Calculated properties

Crystal, Symmetry, Theory, Result
indium tin arsenide (In2SnAs3), Imm2, r2SCAN+rVV10, electric field gradient (EFG) Vzz at indium nuclei -3.96 ×10²¹ V/m²; EFG asymmetry parameter η at the In site 0.28; magnitude of the In quadrupole coupling constant 73.9 MHz; In NQR frequency ν_NQR (highest line) 12.2 MHz; electric field gradient (EFG) Vzz at tin nuclei -5.04 ×10²¹ V/m²; EFG asymmetry parameter η at the Sn site 0.02
Sr-Ag-Zn compound SrAg6Zn2, P4/mmm, r2SCAN meta-GGA, electric field gradient (EFG) Vzz at strontium nuclei 0.15 ×10²¹ V/m²; EFG asymmetry parameter η at the Sr site 0.00; magnitude of the Sr quadrupole coupling constant 1.12 MHz; Sr NQR frequency ν_NQR (highest line) 0.186 MHz; electric field gradient (EFG) Vzz at zinc nuclei -3.45 ×10²¹ V/m²; EFG asymmetry parameter η at the Zn site 0.00
Cs2(UO2)2(SeO4)3, P-421m, r2SCAN meta-GGA, electric field gradient (EFG) Vzz at uranium nuclei 99.3 ×10²¹ V/m²; EFG asymmetry parameter η at the U site 0.04
rubidium sodium hafnium bromide (RbNaHfBr6), P-31c, r2SCAN+rVV10, electric field gradient (EFG) Vzz at bromine nuclei 15.8 ×10²¹ V/m²; EFG asymmetry parameter η at the Br site 0.12; magnitude of the Br quadrupole coupling constant 118 MHz; Br NQR frequency ν_NQR (highest line) 59.2 MHz